First-principles data

FePdCo2 (P4/mmm, no. 123)
functional: EAM (force field)
cell volume (4 atoms): 49.49 Å³

L21 MgNi2Sn
functional: GGA-PBEsol
cell volume: 226.1 Å³
number of atoms in the cell: 16
volume per atom: 14.13 Å³

Na2Ag2Br3I (P4/mmm)
functional: GGA-PBEsol
cell volume: 203.3 Å³
number of formula units Z: 1

LaNiLi (P-62m)
functional: GGA-PBE
cell volume (Z = 3): 187.0 Å³
volume per atom: 20.77 Å³